Simulation summary

formula, space group, system, method, remark, result
V6GaAs (vanadium gallium arsenide), "Pm-3, #200", -, r²SCAN, -, "normalized volume derivative of the magnetic moment, (V/M)(dM/dV) -0.07; B 193 GPa"
P63/mmc Mg(0001) on P4/mmm Sr2Nb5O9(001), -, -, r²SCAN+rVV10, -, work of separation 0.988 J/m2; closest atomic contact across the interface 1.99 Å; V_CPD 0.893 eV
Tl2UO2S2, "C2/m, #12", -, r²SCAN+rVV10, -, size of the O NMR quadrupolar coupling CQ 0.426 MHz; maximum oxygen nuclear quadrupole resonance (NQR) frequency 0.123 MHz; Vzz at the S nucleus -3.23 ×10²¹ V/m²; quadrupole asymmetry parameter for sulfur 0.46; size of the S NMR quadrupolar coupling CQ 5.42 MHz; maximum sulfur nuclear quadrupole resonance (NQR) frequency 2.80 MHz
RbAgSe4 (rubidium silver selenide), "P212121, #19", -, r²SCAN+rVV10, without LO-TO splitting, maximum zone-center phonon frequency (no LO-TO splitting) 249 cm-1
BaCr2(P2O7)2, "P-1, #2", -, r²SCAN+U and HSE06, -, electronic dielectric constant 2.81; phonon contribution to the static permittivity 3.86; refractive index n 1.68; optical birefringence 0.033; R (below Eg) 0.064; optical polarizability 24.9 Å³ per formula unit
RbCu2SbBr6, "R-3, #148", -, r²SCAN+rVV10, -, Vzz at the Br nucleus 22.0 ×10²¹ V/m²; quadrupole asymmetry parameter for bromine 0.95; size of the Br NMR quadrupolar coupling CQ 164 MHz; maximum bromine nuclear quadrupole resonance (NQR) frequency 93.4 MHz
Sc-Co compound Sc5Co, "C2/m, #12", -, HSE06, doubtful: it includes the strain energy of another functional's geometry, heat of formation 0.0 eV atom⁻¹
NaCl-type strontium selenide, -, As replacing Se, HSE06, -, transition level ε(1+/3+) measured from the VBM 0.12 eV; transition level ε(1+/3+) measured down from the CBM 2.95 eV; transition level ε(0/1+) measured from the VBM 0.43 eV; transition level ε(0/1+) measured down from the CBM 2.64 eV; transition level ε(1-/0) measured from the VBM 1.29 eV; transition level ε(1-/0) measured down from the CBM 1.78 eV